DFT results

Q: What does DFT (r2SCAN) give for tetragonal Ca₂RhAu (No. 123)?
A: The width of the hyperbolic region is 0.00 eV and the average imaginary part of the interband relative permittivity (800–2500 nm) is 40.

Task: estimate the DFT (r2SCAN) result for Y6NiS5 (C2/m).
Answer: width of the hyperbolic region 0.00 eV and average imaginary part of the interband relative permittivity (800–2500 nm) 27

Q: What does DFT (r2SCAN) give for orthorhombic PtZr₆N₄ (No. 63)?
A: The width of the hyperbolic region is 0.00 eV and the average imaginary part of the interband relative permittivity (800–2500 nm) is 43.

Task: estimate the DFT (r2SCAN) result for orthorhombic Ti₃SnO (No. 63).
Answer: width of the hyperbolic region 0.00 eV and average imaginary part of the interband relative permittivity (800–2500 nm) 37